{"compound": "DyLi3Se3", "space_group": "No. 148", "method": "DFT-r2SCAN", "remark": "4f levels left out", "E above hull [meV/atom]": 24, "ρ [g/cm^3]": 4.53}
{"compound": "EuSn3I8", "space_group": "R-3m", "method": "r2SCAN+rVV10", "E above hull [meV/atom]": 5, "crystal binding energy relative to isolated atoms [eV/atom]": 2.89, "ρ [g/cm^3]": 5.10, "formation enthalpy with spin-orbit coupling [eV/atom]": -0.831}
{"compound": "CoSrN3", "space_group": "No. 12", "method": "DFT-r2SCAN", "E above hull [meV/atom]": 0.0, "crystal binding energy relative to isolated atoms [eV/atom]": 4.57, "ρ [g/cm^3]": 3.77}
{"compound": "PuSrCl4", "space_group": "No. 15", "method": "r2SCAN+rVV10", "E above hull [meV/atom]": 0.0, "crystal binding energy relative to isolated atoms [eV/atom]": 4.46, "ρ [g/cm^3]": 4.92, "formation enthalpy with spin-orbit coupling [eV/atom]": -2.592}
{"compound": "CrLiRb2Br6", "space_group": "No. 164", "method": "r2SCAN+U+rVV10", "E above hull [meV/atom]": 0.0, "ρ [g/cm^3]": 4.06}
{"compound": "C6H7NS", "space_group": "No. 2", "method": "r2SCAN+rVV10", "E above hull [meV/atom]": 179, "crystal binding energy relative to isolated atoms [eV/atom]": 4.73, "ρ [g/cm^3]": 1.41}
{"compound": "Ba2Sr3Ca3", "space_group": "R32", "method": "DFT-r2SCAN", "E above hull [meV/atom]": 58, "crystal binding energy relative to isolated atoms [eV/atom]": 1.92, "ρ [g/cm^3]": 2.46}
{"compound": "Ba5As", "space_group": "No. 12", "method": "DFT-r2SCAN", "E above hull [meV/atom]": 84, "crystal binding energy relative to isolated atoms [eV/atom]": 2.66, "ρ [g/cm^3]": 3.82}
{"compound": "MoSc2Na3O6", "space_group": "No. 12", "method": "r2SCAN+U", "E above hull [meV/atom]": 0.0, "ρ [g/cm^3]": 4.16}
{"compound": "ReBa2H7", "space_group": "No. 42", "method": "DFT-r2SCAN", "E above hull [meV/atom]": 0.0, "crystal binding energy relative to isolated atoms [eV/atom]": 3.30, "ρ [g/cm^3]": 5.38, "formation enthalpy with spin-orbit coupling [eV/atom]": -0.499}
{"compound": "AuCa2Na3O6", "space_group": "No. 12", "method": "DFT-r2SCAN", "E above hull [meV/atom]": 0.0, "crystal binding energy relative to isolated atoms [eV/atom]": 4.13, "ρ [g/cm^3]": 4.77, "formation enthalpy with spin-orbit coupling [eV/atom]": -1.831}
{"compound": "Ra3Rb2Br8", "space_group": "No. 12", "method": "r2SCAN+rVV10", "E above hull [meV/atom]": 140, "crystal binding energy relative to isolated atoms [eV/atom]": 3.64, "ρ [g/cm^3]": 3.88, "formation enthalpy with spin-orbit coupling [eV/atom]": -2.208}